Calculated properties

r²SCAN run on Ti2Ni2Pt [P4/mbm] finished: shear modulus = 88.1 GPa, Young's modulus = 231 GPa, Poisson ratio = 0.31, density = 10.1 g/cm³, hydrostatic bulk modulus = 202 GPa, universal anisotropy index = 0.07
r²SCAN run on CaPdAl6 [No. 123] finished: shear modulus = 42.1 GPa, Young's modulus = 108 GPa, Poisson ratio = 0.28, density = 3.32 g/cm³, hydrostatic bulk modulus = 80.8 GPa, universal anisotropy index = 0.39
r²SCAN run on ZrTaB4 [No. 191] finished: shear modulus = 230 GPa, Young's modulus = 541 GPa
r²SCAN run on MnPt5Bi [No. 123] finished: shear modulus = 59.1 GPa, Young's modulus = 159 GPa, Poisson ratio = 0.35, density = 16.8 g/cm³, hydrostatic bulk modulus = 172 GPa, universal anisotropy index = 0.44